First-principles data

According to GGA-PBEsol, cubic NaMoGa<sub>2</sub>F<sub>6</sub> (Fm-3m) has a magnetization M of 0.3 μB per atom.

According to r2SCAN meta-GGA, orthorhombic CuGe<sub>2</sub> (Cmcm) has a magnetization M of 0.0 μB per atom.

At the r2SCAN meta-GGA level, cubic Mn<sub>2</sub>Si (F-43m) shows a magnetization M of 0.1 μB per atom.

According to r2SCAN meta-GGA, cubic SrCaNi<sub>4</sub> (F-43m) has a magnetization M of 0.1 μB per atom.

According to r2SCAN meta-GGA, orthorhombic Na<sub>2</sub>HgGaF<sub>8</sub> (Cmmm) has a magnetization M of 0.0 μB per atom.

According to r²SCAN+D4, tetragonal O (P4<sub>2</sub>/mnm) (under an applied pressure of 4 GPa) has a magnetization M of 1.0 μB per atom.

According to r²SCAN+U+rVV10, KBa2MnCl8 (P-1) has a magnetization M of 0.3 μB per atom.

At the r2SCAN meta-GGA level, rhombohedral Ti<sub>4</sub>Co<sub>3</sub> (R-3) shows a magnetization M of 0.1 μB per atom.

At the r²SCAN+rVV10 level, NpOBr (P4/nmm) shows a magnetization M of 0.0 μB per atom.

At the r2SCAN meta-GGA level, the (100) surface of FePd2Ni5 (I4/mmm) (3.6 Å film) shows a magnetization M of 1.0 μB per atom.

At the r2SCAN meta-GGA level, hexagonal In<sub>2</sub>O (P6<sub>2</sub>22) shows a magnetization M of 0.0 μB per atom.

At the r²SCAN+rVV10 level, AuCsMn3Te4 (Ima2) shows a magnetization M of 0.0 μB per atom.

At the r2SCAN meta-GGA level, hexagonal Sc<sub>2</sub>Co<sub>12</sub>As<sub>7</sub> (P-6) shows a magnetization M of 0.4 μB per atom.

At the r2SCAN meta-GGA level, tetragonal FeRu<sub>4</sub>Ir<sub>4</sub> (I4/mmm) shows a magnetization M of 0.2 μB per atom.

According to r2SCAN meta-GGA, tetragonal Rb<sub>2</sub>PdF<sub>5</sub> (P4/mmm) has a magnetization M of 0.0 μB per atom.

At the MS1 level, tetragonal MnReIr<sub>8</sub> (P4/m) (parallel spins) shows a magnetization M of 0.3 μB per atom.

At the r²SCAN+rVV10 level, triclinic Cu<sub>5</sub>InTe<sub>4</sub> (P-1) shows a magnetization M of 0.0 μB per atom.

According to r2SCAN meta-GGA, rhombohedral Sc<sub>4</sub>Os<sub>3</sub>Ru<sub>3</sub>Co<sub>2</sub> (R-3m) ((1+1) SL) has a magnetization M of 0.2 μB per atom.

According to r2SCAN meta-GGA, hexagonal Zr<sub>2</sub>S (P6<sub>3</sub>/mmc) has a magnetization M of 0.0 μB per atom.

According to r²SCAN+U, rhombohedral Li<sub>2</sub>Ni<sub>3</sub>SbO<sub>8</sub> (R-3) has a magnetization M of 0.2 μB per atom.

According to r2SCAN meta-GGA, La2EuPt3Pb3 (Amm2) has a magnetization M of 0.0 μB per atom.

According to r2SCAN meta-GGA, monoclinic Sc<sub>5</sub>VN<sub>6</sub> (C2/m) has a magnetization M of 0.0 μB per atom.

At the vdW-DF2 level, trigonal Fe<sub>3</sub>Co<sub>3</sub>Cu<sub>4</sub> (P3m1) (in the unit cell of Fe<sub>3</sub>Co<sub>3</sub>Pd<sub>4</sub>) shows a magnetization M of 1.3 μB per atom.

According to r²SCAN+rVV10, rhombohedral Nb<sub>2</sub>MoSe<sub>4</sub>S<sub>2</sub> (R3m) has a magnetization M of 0.0 μB per atom.

At the PBE0 level, Na4SnO4 (P-1) shows a magnetization M of 0.0 μB per atom.

At the HSE06 hybrid DFT level, tetragonal NaCu<sub>2</sub>SbSe<sub>4</sub> (I-42m) shows a magnetization M of 0.0 μB per atom.

At the r²SCAN+U level, Li2VO3 (C2/c) (remark: the magnetic order is undecided) shows a magnetization M of 0.2 μB per atom.

At the r2SCAN meta-GGA level, orthorhombic Sc<sub>2</sub>TeSe<sub>2</sub> (Fddd) shows a magnetization M of 0.0 μB per atom.

According to r2SCAN meta-GGA, AgTeO4 (P21/c) has a magnetization M of 0.0 μB per atom.

At the GGA-PBEsol level, trigonal Cr<sub>4</sub>Zn<sub>2</sub>CAs (P-3m1) shows a magnetization M of 0.1 μB per atom.

According to r²SCAN+U, trigonal MnBPO<sub>4</sub>(OH)<sub>2</sub> (P3<sub>1</sub>21) has a magnetization M of 0.0 μB per atom.

At the r²SCAN+rVV10 level, NpIClF (R3m) shows a magnetization M of 1.0 μB per atom.